{"compound": "hexagonal NaBeSb", "space_group": "P-6m2", "method": "LDA", "volume of the unit cell [Å³]": 67.27, "number of atoms in the cell": 3}
{"compound": "zinc-blende BP", "space_group": "F-43m", "method": "r²SCAN", "volume of the unit cell (8 atoms) [Å³]": 93.08}
{"compound": "CuAl2-type Cr2B", "method": "LDA", "volume of the unit cell (12 atoms) [Å³]": 107.0}
{"compound": "orthorhombic B4N2PAs", "space_group": "Imm2", "method": "LDA", "volume of the unit cell (Z = 2) [Å³]": 193.1}
{"compound": "Cu2HgPbSe4", "space_group": "Amm2", "method": "PBEsol", "volume of the unit cell (Z = 2) [Å³]": 401.3}
{"compound": "Si-II", "method": "PBE", "volume of the unit cell [Å³]": 61.45, "number of atoms in the cell": 4}
{"compound": "rhombohedral Ba4MgSe5", "space_group": "R-3m", "method": "PET-OMAD-S (machine-learned potential)", "volume of the unit cell (hexagonal axes, Z = 3) [Å³]": 956.5}
{"compound": "Cd7ZnS8", "space_group": "P3m1", "method": "PET-MAD-S 1.6 (machine-learned potential)", "volume of the unit cell [Å³]": 394.1, "number of formula units Z": 1}
{"compound": "rhombohedral Nb2IrCo3", "space_group": "R-3m", "method": "r²SCAN+rVV10", "volume of the unit cell (hexagonal axes) [Å³]": 237.5, "number of formula units Z": 3}
{"compound": "orthorhombic AgTa3O8", "space_group": "Pmmn", "method": "PBEsol", "volume of the unit cell (Z = 2) [Å³]": 334.3}
{"compound": "tetragonal LiSbSe2", "space_group": "I4_1/amd", "method": "PBEsol", "volume of the unit cell [Å³]": 358.1, "number of atoms in the cell": 16}
{"compound": "triclinic Ag2Ge2RuS5", "space_group": "P1", "method": "r²SCAN+rVV10", "volume of the unit cell [Å³]": 1590, "number of formula units Z": 8}
{"compound": "trigonal Ra4Mg4SbP3H4", "space_group": "P3m1", "method": "HSE06", "volume of the unit cell [Å³]": 379.5, "number of atoms in the cell": 16}
{"compound": "cubic TaCo4Cu", "space_group": "F-43m", "method": "r²SCAN", "volume of the unit cell [Å³]": 289.4, "number of formula units Z": 4}
{"compound": "CaMg8Hg3S12", "space_group": "P1", "method": "r²SCANh", "volume of the unit cell (24 atoms) [Å³]": 574.3}
{"compound": "trigonal Hg2Zn4Se3Te3", "space_group": "P3m1", "method": "PET-MAD-S 1.6 (machine-learned potential)", "volume of the unit cell [Å³]": 333.3, "number of atoms in the cell": 12}
{"compound": "Hf6FeSn2", "space_group": "P-62m", "method": "r²SCAN", "volume of the unit cell [Å³]": 185.9, "number of formula units Z": 1}
{"compound": "tetragonal NiPdAu2Sn8", "space_group": "I4/mmm", "method": "r²SCAN", "volume of the unit cell [Å³]": 559.2, "number of formula units Z": 2, "volume per atom [Å³]": 23.30}
{"compound": "rhombohedral CdCN2", "space_group": "R-3m", "method": "r²SCAN", "volume of the unit cell (hexagonal axes, Z = 3) [Å³]": 159.7}
{"compound": "TlHg2SbTe4", "space_group": "P-3m1", "method": "r²SCAN+rVV10", "volume of the unit cell [Å³]": 547.7, "number of formula units Z": 2}
{"compound": "tetragonal VMnFe2Sb2", "space_group": "P-4m2", "method": "r²SCAN+rVV10", "volume of the unit cell [Å³]": 102.8, "number of formula units Z": 1, "volume per atom [Å³]": 17.13}
{"compound": "B2 HfRu", "method": "r²SCAN", "volume of the unit cell [Å³]": 33.71, "number of formula units Z": 1, "volume per atom [Å³]": 16.85}
{"compound": "orthorhombic Cd2OS", "space_group": "Pnma", "method": "r²SCAN", "volume of the unit cell [Å³]": 302.9, "number of atoms in the cell": 16}
{"compound": "rhombohedral PdCoNi6", "space_group": "R-3m", "method": "PBEsol", "volume of the unit cell (hexagonal axes) [Å³]": 266.2, "number of atoms in the cell": 24, "volume per atom [Å³]": 11.09}
{"compound": "hexagonal BaRh3Cu2", "space_group": "P6/mmm", "method": "r²SCAN", "volume of the unit cell (Z = 1) [Å³]": 104.1}
{"compound": "monoclinic CsBiSb", "space_group": "C2/m", "method": "r²SCAN+rVV10", "volume of the unit cell (Z = 4) [Å³]": 539.9}
{"compound": "PmSmMgSiO6", "space_group": "P21", "method": "r²SCAN", "volume of the unit cell [Å³]": 213.0, "number of formula units Z": 2}
{"compound": "delafossite CuAlO2", "space_group": "R-3m", "method": "PBEsol", "volume of the unit cell (hexagonal axes, 12 atoms) [Å³]": 119.0}
{"compound": "FeCo3", "space_group": "P63/mmc", "method": "HSE06", "volume of the unit cell (8 atoms) [Å³]": 98.68}
{"compound": "rhombohedral Mn2FeTaO6", "space_group": "R3", "method": "r²SCAN+U", "volume of the unit cell (hexagonal axes, 30 atoms) [Å³]": 334.8, "volume per atom [Å³]": 11.16}
{"compound": "Zn6S2Se3Te", "space_group": "Pm", "method": "r²SCAN", "volume of the unit cell (Z = 1) [Å³]": 270.5}
{"compound": "HfTa2V3N6", "space_group": "P-6m2", "method": "HISS", "volume of the unit cell [Å³]": 114.4, "number of formula units Z": 1}